Simulation summary

Calculations on a missing O atom complexed with a substitutional Ge impurity at the Y site in cubic yttrium oxide with HSE06 hybrid DFT (remark: some electrons of Ge_Y(-3) may be the host's own) yield a binding energy E_b (positive if bound) for Fermi level at the conduction band minimum of 1.61 eV.
With HSE06 hybrid DFT, we obtain for a missing N atom complexed with a substitutional Be impurity at the B site in BN (boron nitride) [F-43m] (remark: v_N can rearrange into a lower defect) a binding energy E_b (positive if bound) for Be_B¹⁻ + v_N³⁺ → (Be_B-v_N)²⁺ of 2.52 eV, a binding energy E_b (positive if bound) for Be_B¹⁻ + v_N²⁺ → (Be_B-v_N)¹⁺ of 1.98 eV, a binding energy E_b (positive if bound) for Be_B¹⁻ + v_N¹⁺ → (Be_B-v_N)⁰ of 1.43 eV and a binding energy E_b (positive if bound) for Be_B¹⁻ + v_N⁰ → (Be_B-v_N)¹⁻ of 0.90 eV.
Calculations on a substitutional Sr impurity at the Hf site complexed with a substitutional La impurity at the Zr site in ordered Hf0.5Zr0.5O2 [Pc] (modeled as an ordered alloy) with PBE0 (remark: the host may rearrange around La_Zr–Sr_Hf(+2); the host may rearrange around Sr_Hf(+2)) yield a binding energy E_b (positive if bound) for La_Zr⁰ + Sr_Hf²⁺ → (La_Zr-Sr_Hf)²⁺ of 0.17 eV.
With r2SCAN meta-GGA, we obtain for a substitutional Mg impurity at the Si site complexed with a substitutional B impurity at the C site in 4H-silicon carbide [P63mc] (remark: B_C–Mg_Si can rearrange into a lower defect) a binding energy E_b (positive if bound) for B_C¹⁻ + Mg_Si⁰ → (B_C-Mg_Si)¹⁻ of 1.06 eV, a binding energy E_b (positive if bound) for B_C¹⁻ + Mg_Si¹⁻ → (B_C-Mg_Si)²⁻ of 0.05 eV and a binding energy E_b (positive if bound) for B_C¹⁻ + Mg_Si²⁻ → (B_C-Mg_Si)³⁻ of -1.75 eV.
Calculations on Ge on In's site next to Sn on In's site in bixbyite In2O3 [Ia-3] with r2SCAN meta-GGA yield a binding energy E_b (positive if bound) for Ge_In¹⁺ + Sn_In¹⁺ → (Ge_In-Sn_In)²⁺ of -0.42 eV.
With HSE06 hybrid DFT, we obtain for a substitutional N impurity at the O site complexed with a substitutional F impurity at the O site in MgO (magnesium oxide) (remark: F_O–N_O(+4) may not be converged) a binding energy E_b (positive if bound) for F_O¹⁺ + N_O³⁺ → (F_O-N_O)⁴⁺ of -0.80 eV.
Calculations on a substitutional Te impurity at the P site complexed with a substitutional O impurity at the P site in GaP (gallium phosphide) with r2SCAN meta-GGA yield a binding energy E_b (positive if bound) for O_P¹⁺ + Te_P¹⁺ → (O_P-Te_P)²⁺ of -0.15 eV.
With r2SCAN meta-GGA, we obtain for a missing O atom complexed with a substitutional Sr impurity at the Hf site in monoclinic hafnium oxide [P21/c] a binding energy E_b (positive if bound) for Sr_Hf²⁻ + v_O²⁺ → (Sr_Hf-v_O)⁰ of 1.98 eV, a binding energy E_b (positive if bound) for Sr_Hf²⁻ + v_O¹⁺ → (Sr_Hf-v_O)¹⁻ of 1.28 eV and a binding energy E_b (positive if bound) for Sr_Hf²⁻ + v_O⁰ → (Sr_Hf-v_O)²⁻ of 0.39 eV.
Calculations on the Li interstitial complexed with a substitutional Al impurity at the Ga site in beta-gallium oxide [C2/m] with PBE0 yield a binding energy E_b (positive if bound) for Al_Ga⁰ + Li_i¹⁺ → (Al_Ga-Li_i)¹⁺ of 0.00 eV.
Calculations on a substitutional Ti impurity at the Al site complexed with a substitutional Ga impurity at the Al site in corundum (alumina) with PBE0 yield a binding energy E_b (positive if bound) for Ga_Al⁰ + Ti_Al¹⁺ → (Ga_Al-Ti_Al)¹⁺ of 0.05 eV, a binding energy E_b (positive if bound) for Ga_Al⁰ + Ti_Al⁰ → (Ga_Al-Ti_Al)⁰ of 0.04 eV and a binding energy E_b (positive if bound) for Ga_Al⁰ + Ti_Al¹⁻ → (Ga_Al-Ti_Al)¹⁻ of 0.03 eV.
Calculations on a substitutional Ga impurity at the Sn site complexed with a substitutional Ga impurity at the Sn site in rutile tin dioxide [P42/mnm] with HSE06 hybrid DFT yield a binding energy E_b (positive if bound) for Ga_Sn⁰ + Ga_Sn⁰ → (Ga_Sn-Ga_Sn)⁰ of 0.34 eV, a binding energy E_b (positive if bound) for Ga_Sn¹⁻ + Ga_Sn⁰ → (Ga_Sn-Ga_Sn)¹⁻ of 0.38 eV and a binding energy E_b (positive if bound) for Ga_Sn¹⁻ + Ga_Sn¹⁻ → (Ga_Sn-Ga_Sn)²⁻ of -0.38 eV.
Calculations on C on Si's site next to P on Ge's site in zinc-blende SiGe [F-43m] (an ordered alloy) with HSE06 hybrid DFT (remark: C_Si–P_Ge(-1) can rearrange into a lower defect; C_Si(0) can rearrange into a lower defect) yield a binding energy E_b (positive if bound) for C_Si⁰ + P_Ge¹⁺ + 2 e⁻ → (C_Si-P_Ge)¹⁻ of 0.16 eV.
With HSE06 hybrid DFT, we obtain for substitutional P complexed with substitutional Ge in cubic diamond (carbon) a binding energy E_b (positive if bound) for Fermi level at the valence band maximum of -1.94 eV, a binding energy E_b (positive if bound) for Fermi level in the middle of the gap of -1.94 eV, a binding energy E_b (positive if bound) for Fermi level at the conduction band minimum of -1.62 eV and a binding energy E_b (positive if bound) for neutral defects of -1.62 eV.
With r2SCAN meta-GGA, we obtain for a substitutional P impurity at the Si site complexed with a substitutional B impurity at the Si site in sinoite (disilicon dinitride oxide) (remark: some electrons of B_Si–P_Si(-4) may be the host's own; B_Si–P_Si(-4) may not be converged; the host may rearrange around B_Si–P_Si(-4); some electrons of P_Si(-3) may be the host's own) a binding energy E_b (positive if bound) for B_Si¹⁻ + P_Si³⁻ → (B_Si-P_Si)⁴⁻ of -1.22 eV.
Calculations on a substitutional Si impurity at the Ga site complexed with a substitutional B impurity at the Ga site in GaAs (gallium arsenide) with r2SCAN meta-GGA yield a binding energy E_b (positive if bound) for B_Ga⁰ + Si_Ga¹⁺ → (B_Ga-Si_Ga)¹⁺ of -0.05 eV.
Calculations on a missing O atom complexed with a substitutional P impurity at the Si site in alpha-quartz silica with HSE06 hybrid DFT (remark: the host may rearrange around P_Si–v_O(+2)) yield a binding energy E_b (positive if bound) for P_Si¹⁺ + v_O¹⁺ → (P_Si-v_O)²⁺ of 0.08 eV.